Simulation summary

At the PBEsol level, magnesium copper oxide (Mg4CuO5) in I4/m (remark: doubtful) shows a volume of the conventional unit cell (Z = 2) of 186.5 Å³.
At the r2SCAN+rVV10 level, MgCd2P2 in P-3m1 shows a volume of the conventional unit cell of 101.7 Å³ and a number of atoms in the cell of 5.
At the r2SCAN+U level, Cl5Fe2NaO in P1 shows a volume of the conventional unit cell of 439.4 Å³ and a number of formula units Z of 2.
At the PBEsol level, Sn3CGe2 in P-4m2 shows a volume of the conventional unit cell of 286.0 Å³ and a number of atoms in the cell of 12.